Calculated properties

compound; symmetry; theory; absorption of a small sphere in water (400 to 700 nm) [μm²/μm³]; absorption of a small sphere in water (700 to 1350 nm) [μm²/μm³]
tetragonal Ga3MgRh4Sr2; No. 115; r2SCAN; 20; 5.4
LaSc2MgCu4; R-3m; r2SCAN; 26; 4.6
monoclinic Ag2Al3Ga4; No. 12; r2SCAN; 7.3; 2.1
orthorhombic B4MoNbW2; No. 38; r2SCAN; 15; 4.1
tetragonal B2Ca2Rh5Si; No. 127; r2SCAN; 15; 7.5
Pd8GaGe2; C2/m; r2SCAN; 19; 6.2
ScRe2O6; P21/c; r2SCAN; 18; 11
monoclinic Ag3Ir2LiO6; No. 12; r2SCAN; 11; 4.7
Li4MgCd3; P-4m2; r2SCAN; 30; 1.5
Sc3NiRh2; P4/mmm; r2SCAN; 22; 6.4
monoclinic Hf2PdZr2; No. 12; r2SCAN; 16; 4.4
PtHg2; P4/mmm; r2SCAN; 29; 6.7